{"formula": "In2SiS3", "sg": "P-1, #2", "xc": "HSE06", "computed bandgap [eV]": 1.80}
{"formula": "amorphous W55Mo40N5", "xc": "r2SCAN", "remark": "a learned potential made the glass; some cells are partly ordered", "vibrational specific heat (harmonic, T = 100 K) [J/(g K)]": 0.117, "vibrational specific heat (harmonic, T = 150 K) [J/(g K)]": 0.143, "vibrational specific heat (harmonic, T = 200 K) [J/(g K)]": 0.155, "vibrational specific heat (harmonic, T = 250 K) [J/(g K)]": 0.162, "vibrational specific heat (harmonic, T = 300 K) [J/(g K)]": 0.166, "vibrational specific heat (harmonic, T = 400 K) [J/(g K)]": 0.170}
{"formula": "Tl2TiO3", "sg": "Pnma, #62", "xc": "r2SCAN", "max. polar LO freq. [cm^-1]": 771}
{"formula": "K3Na3VBr8", "sg": "R-3m, #166", "xc": "r2SCAN+U+rVV10", "formation energy relative to the convex hull [meV per atom]": 27, "crystal density [g/cm³]": 3.14}
{"formula": "Ir2Cu", "sg": "P-3m1, #164", "xc": "r2SCAN", "nearest-neighbour bond length d(Ir–Cu) [Å]": 2.64}
{"formula": "TaNi2Al2Ge", "sg": "I4/mmm, #139", "xc": "MS0", "remark": "doubtful: it includes the strain energy of another functional's geometry", "formation enthalpy [eV/atom]": -0.44}
{"formula": "K2Zn3(SeO3)4", "sg": "C2/c, #15", "case": "300 K", "xc": "r2SCAN", "lattice contribution to the thermal conductivity parallel to a [W/(m·K)]": 0.52, "κph ∥ b [W/(m·K)]": 0.76, "c-axis lattice thermal conductivity [W/(m·K)]": 0.77}
{"formula": "amorphous Ge22Te56S11Se11", "xc": "r2SCAN+rVV10", "remark": "a learned potential made the glass", "mass per unit volume [g/cm³]": 4.942, "elastic modulus [GPa]": 18.394, "average number of nearest neighbors per atom": 2.540, "bond length averaged over all bonds [Å]": 2.578, "formation energy per atom [eV/atom]": -0.024}
{"formula": "Sr3ScP3", "sg": "P21/c", "case": "Sc vacancy, in the growth that favours it most", "xc": "r2SCAN+rVV10 with HSE06 band edges", "defect formation energy with EF halfway between the VBM and CBM [eV]": 3.01}
{"formula": "Ni5SiP", "sg": "P4/mmm", "xc": "r2SCAN", "unscreened Drude ħω_p [eV]": 3.74, "position of the lowest plasmon resonance [eV]": 20.99, "−ε′/ε″ (633 nm)": 0.31, "opaque-surface solar absorptance α_sol [%]": 39, "visible light transmittance of a 10 nm film [%]": 24, "width of the hyperbolic region [eV]": 0.00}
{"formula": "Hf2Rh6C (111) surface", "sg": "Fm-3m, #225", "case": "18.3 Å slab", "xc": "HSE12", "WF [eV]": 5.13}
{"formula": "amorphous arsenic-sulfur (39 at.% As and 61 at.% S)", "xc": "r2SCAN with HSE06's shift", "remark": "a learned potential made the glass; this method failed a lab check: Tauc gap, between like materials", "computed Tauc band gap [eV]": 2.206}
{"formula": "LaAg3Al2", "sg": "Cmmm, #65", "xc": "r2SCAN", "DOS near EF (about ±0.2 eV) [states/eV per atom]": 0.415, "direction-averaged ωp [eV]": 5.168, "ρ × λ (directional average) [10⁻¹⁶ Ω m²]": 13.43}
{"formula": "Li2LaInO4", "sg": "I-42m, #121", "xc": "GAM", "lowest zone-centre optic mode frequency (negative when imaginary) [cm^-1]": 129.2, "mean electronic dielectric constant ε∞": 4.137, "isotropically averaged refractive index n(λ → ∞)": 2.034, "Δn (ne − no)": -0.020}
{"formula": "ordered In0.2Ga0.8Sb", "sg": "R3m, #160", "case": "neutral vacancy on the indium sublattice, μ_In at the In-rich limit", "xc": "r2SCAN+rVV10", "E_f (unrelaxed) [eV]": 2.81}
{"formula": "NbMoPd", "sg": "P4/nmm, #129", "case": "(001) in-plane biaxial strain of -1%", "xc": "HSE06", "DOS near EF (about ±0.2 eV) [states/eV per atom]": 0.477, "E(ε) − E(0) [meV per atom]": 3.476, "average in-plane normal stress (+ tensile, − compressive) [GPa]": -3.538}
{"formula": "Zn3WO6", "sg": "Pa-3, #205", "xc": "r2SCAN+rVV10", "formation enthalpy [eV/atom]": -1.90}
{"formula": "In2SeS2", "sg": "P-3m1, #164", "case": "conduction electrons", "xc": "r2SCAN with spin–orbit coupling", "remark": "The undoped crystal's own electrons and holes change the coefficient by 10 μV/K or more up to 10¹⁸ per cm³ at 600 K and up to 10¹⁹ at 900 K, and the second set's often at heavier doping and lower temperature too. Those values hang on the gap, and on giving electrons and holes the same relaxation time. r2SCAN usually makes a gap too narrow. HSE06 gives these bands a gap of 1.02 eV", "max. power factor/τ (T = 300 K) [×10¹⁰ W/(m K² s)]": 7.5, "max. power factor/τ (T = 600 K) [×10¹⁰ W/(m K² s)]": 20, "max. power factor/τ (T = 900 K) [×10¹⁰ W/(m K² s)]": 37}
{"formula": "La3GdO", "sg": "P4/mmm", "xc": "r2SCAN", "magnetic moment per atom [μB/atom]": 0.00}
{"formula": "CoPtRh3Al3", "sg": "P4mm", "xc": "r2SCAN", "volume per atom [Å³/atom]": 13.1}
{"formula": "ordered In0.2Ga0.8P0.6Sb0.4", "sg": "R3m, #160", "case": "(0001) in-plane biaxial strain of +1.5%", "xc": "r2SCAN", "computed bandgap [eV]": 0.00}
{"formula": "RbTa(PO4)2", "sg": "C2/m", "xc": "r2SCAN", "E(VB) − E(VB−1) [eV]": 0.08}
{"formula": "BiInSe2", "sg": "R3m, #160", "case": "hole transport", "xc": "r2SCAN with spin–orbit coupling", "remark": "The undoped crystal's own electrons and holes change the coefficient by 10 μV/K or more up to 10¹⁸ per cm³ at 300 K, up to 10¹⁹ at 600 K and up to 10²⁰ at 900 K, and the second set's often at heavier doping and lower temperature too. Those values hang on the gap, and on giving electrons and holes the same relaxation time. r2SCAN usually makes a gap too narrow. HSE06 gives these bands a gap of 0.20 eV", "thermopower S with 1e+18 carriers/cm³ at 600 K [uV/K]": 82, "thermopower S with 1e+19 carriers/cm³ at 600 K [uV/K]": 288, "thermopower S with 1e+20 carriers/cm³ at 600 K [uV/K]": 204, "thermopower S with 1e+21 carriers/cm³ at 600 K [uV/K]": 87}
{"formula": "Cd4BeSe5", "sg": "I-4, #82", "case": "indium replacing cadmium, Δμ at the growth limit of lowest defect ΔHf", "xc": "r2SCAN+rVV10 with HSE06 band edges", "defect formation energy with EF halfway between the VBM and CBM [eV]": -0.26}
{"formula": "La2AgAlS5", "sg": "Cmc21, #36", "xc": "r2SCAN", "single-crystal elastic constant C44 [GPa]": 21.1, "single-crystal elastic constant C55 [GPa]": 42.7, "single-crystal elastic constant C66 [GPa]": 32.7}
{"formula": "YNiCu3", "sg": "Cmcm, #63", "xc": "r2SCAN", "volume-specific absorption cross-section σ_abs/V of a small sphere in H₂O (400–700 nm) [μm²/μm³]": 20, "volume-specific absorption cross-section σ_abs/V of a small sphere in H₂O (700–1350 nm) [μm²/μm³]": 5.7}
{"formula": "CdSnBr6", "sg": "P-3, #147", "xc": "PBEsol", "volume per atom [Å³/atom]": 31.6}
{"formula": "HT-clinoenstatite MgSiO3", "xc": "DD-r2SCANH", "minimum direct energy gap less the fundamental gap with the dielectric-dependent hybrid DD-r²SCANH [eV]": 0.15}
{"formula": "V8Re", "sg": "I4/mmm, #139", "xc": "HSE06", "computed bandgap [eV]": 0.00}
{"formula": "CsNa8B21O36", "sg": "I-4", "case": "Si on B's site, site 8g at 0.12 0.77 0.17, in the growth that favours it most", "xc": "r2SCAN with HSE06 band edges", "ΔEf(q = +1) with the Fermi energy at the VBM [eV]": -3.47, "ΔEf(q = 0) with the Fermi energy at the VBM [eV]": 2.27, "ΔEf(q = -1) with the Fermi energy at the VBM [eV]": 7.60}
{"formula": "Ra3Cu2H8", "sg": "R-3m, #166", "xc": "HSE06", "computed direct gap Eg^dir [eV]": 3.22, "computed band gap with SOC [eV]": 2.82, "computed lowest direct bandgap including spin-orbit interaction [eV]": 3.22}
{"formula": "Na0.5K0.5NbO3/Ca0.5Ba0.5TiO3 heterojunction (substrate: PbZr0.25Ti0.75O3(001))", "xc": "a dielectric-dependent hybrid with spin–orbit coupling", "remark": "this method failed a lab check: barrier for electrons", "CBM of Ca0.5Ba0.5TiO3 relative to Na0.5K0.5NbO3 [eV]": 0.456}